DFT results

Crystal	Space group	System	Theory	Remark	Result
monoclinic Ga2O3	-	In_Ga-Va_Ga complex	HSE06	In_Ga–v_Ga(-3) may not be converged; In_Ga–v_Ga can rearrange into a lower defect	(-3/-2) charge transition level above the VBM 2.29 eV; (-3/-2) charge transition level below the CBM 1.89 eV
TiSi2O6	C2/c	Al on Ti's site	DD-RSH-CAM	-	(0/+1) charge transition level above the VBM 2.02 eV; (0/+1) charge transition level below the CBM 5.42 eV; (-1/0) charge transition level above the VBM 2.57 eV; (-1/0) charge transition level below the CBM 4.88 eV
amorphous TiO2	-	Cd on Ti's site, mean over sites	HSE06	this method failed its lab check; a learned potential made the glass	(-2/0) charge transition level above the VBM 1.89 eV; (-2/0) charge transition level below the CBM 2.35 eV
ZrCoBi	F-43m	H_i center	DD-RSH-CAM	-	(0/+1) charge transition level above the VBM 0.94 eV; (0/+1) charge transition level below the CBM 0.03 eV
rhombohedral BaTiO3	-	Al_Ti center	HSE06	further charges may be stable	(-1/+1) charge transition level above the VBM 0.91 eV; (-1/+1) charge transition level below the CBM 3.29 eV
CuAu-ordered GaAlN2	-	Va_N center	r2SCAN with HSE06 band edges	-	(-1/0) charge transition level above the VBM 4.08 eV; (-1/0) charge transition level below the CBM 0.08 eV
CaTa2O(P4O13)(P2O7)	C2/m	Ta_Ca center	DD-RSH-CAM	further charges may be stable	(+2/+3) charge transition level above the VBM 4.53 eV; (+2/+3) charge transition level below the CBM 2.90 eV; (+1/+2) charge transition level above the VBM 6.01 eV; (+1/+2) charge transition level below the CBM 1.42 eV
MgCrO4	Cmcm	P_Cr center	HSE06	further charges may be stable	(-1/0) charge transition level above the VBM 1.39 eV; (-1/0) charge transition level below the CBM 2.39 eV